First-principles data

Within r2SCAN, of the electrons alone, at long wavelengths, RbGeICl2 in Cm, #8 is found to have a birefringence of 0.917 and a refr. index of 2.254.